- BaLa$_2$Se$_3$ (space group P-3m1): PET-OMat-S (machine-learned potential) lowest optical phonon at the zone centre (negative if imaginary) 70.26 cm⁻¹
- WGe$_5$C$_6$ (space group C222), pressure: 6 GPa: PET-OMAD-S (machine-learned potential) lowest optical phonon at the zone centre (negative if imaginary) 135.4 cm⁻¹
- Y$_2$AuGe (space group Amm2): DFT-r2SCAN lowest optical phonon at the zone centre (negative if imaginary) 85.01 cm⁻¹
- LaCo$_2$Al (space group R-3m): HSE12s lowest optical phonon at the zone centre (negative if imaginary) -91.97 cm⁻¹
- HfZr$_2$TiN$_4$ (space group Pmm2): PET-OMat-S (machine-learned potential) lowest optical phonon at the zone centre (negative if imaginary) 122.3 cm⁻¹
- YBiO$_2$S (space group P3m1), same cell size and shape as LaBiO$_2$S: DFT-r2SCAN lowest optical phonon at the zone centre (negative if imaginary) 75.47 cm⁻¹
- Al3W2V (space group P4/mmm), on the lattice of Ta3W2V: DFT-r2SCAN lowest optical phonon at the zone centre (negative if imaginary) 106.2 cm⁻¹
- RbTlSe (space group R3m): DFT-PBEsol lowest optical phonon at the zone centre (negative if imaginary) 65.25 cm⁻¹, mean electronic relative permittivity 6.085, long-wavelength refractive index (mean over directions) 2.467
- Mn$_3$Ga$_2$Al (space group Cmmm), applied [010]–[001] shear of +1.5%: DFT-PBEsol lowest optical phonon at the zone centre (negative if imaginary) 161.3 cm⁻¹
- NbCuIn2 (space group P4/mmm): DFT-PBEsol lowest optical phonon at the zone centre (negative if imaginary) 103.2 cm⁻¹, resistivity from phonons at 300 K (in the basal plane) 10.07 μΩ cm, resistivity from phonons at 300 K (along c) 8.445 μΩ cm, electron-phonon coupling constant λ 0.136, electrons' mean free path at 300 K 21.91 nm
- PdSnSb2 (space group Cmmm): DFT (LDA) lowest optical phonon at the zone centre (negative if imaginary) 64.93 cm⁻¹
- Th$_2$As$_2$Se (space group P-3m1): DFT-PBEsol lowest optical phonon at the zone centre (negative if imaginary) 64.44 cm⁻¹